[r²SCAN+rVV10] Sb₁₆TeSe₅ in P2/m, No. 10: unit cell volume = 653.0 Å³, number of formula units Z = 1, volume per atom = 29.68 Å³
[GGA-PBEsol] Pd₂CuSb in P3m1, No. 156: unit cell volume (4 atoms) = 65.55 Å³, volume per atom = 16.39 Å³
[PET-OMAD-S (machine-learned potential)] Zn₅Sb in R32, No. 155: unit cell volume (hexagonal axes, 18 atoms) = 330.7 Å³, volume per atom = 18.37 Å³
[PET-MAD-S 1.6 (machine-learned potential)] MgPbSSe in R3m, No. 160: unit-cell volume (hexagonal axes, 12 atoms) = 281.4 Å³, volume per atom = 23.45 Å³
[LAK] AlW₃ in P4/mmm, No. 123: unit cell volume = 63.97 Å³, number of atoms in the cell = 4
[r²SCAN+rVV10] Ba4Si3Br2 in P21/m: unit cell volume (18 atoms) = 608.6 Å³
[r²SCAN] HfCuPb in Pnma, No. 62: volume of the conventional unit cell (12 atoms) = 232.2 Å³
[PET-OMAD-S (machine-learned potential)] Nb₂In in I4/mmm, No. 139: conventional cell volume (Z = 2) = 113.1 Å³